NaH (space group Fm-3m)
functional: r2SCAN+rVV10
volume of the unit cell (8 atoms): 109.1 Å³

hexagonal Ni7Si4 (space group P-6m2)
functional: rSCAN
volume of the unit cell (11 atoms): 123.1 Å³